First-principles data

Compound & Symmetry & System & Method & Result & experiment \\
\hline
GaVO4 & I-4 & at 6 GPa & HSE06+BSE & exciton binding energy (lowest direct state) 1.756 eV; excitation energy of the lowest-lying bright excitonic state 3.816 eV; index of refraction at 589 nm (excitons included) 1.998 & - \\
NaLiSO4 & I-4 & - & HSE06+BSE & exciton binding energy (lowest direct state) 2.075 eV; index of refraction at 589 nm (excitons included) 1.522 & NaLiSO4 (trigonal 3m, P31c): refractive index 1.49 (in the basal plane) \\
rubidium lithium bromide RbLiBr2 & P4/nmm & (001) surface plane, 9.6 Å film & HSE06+BSE & exciton binding energy (lowest direct state) 1.305 eV; excitation energy of the lowest-lying bright excitonic state 4.083 eV & - \\
indium gallium selenide InGaSe2 & C2/m & isolated sheet, 1 layer & HSE06+BSE & exciton binding energy (lowest direct state) 0.520 eV & - \\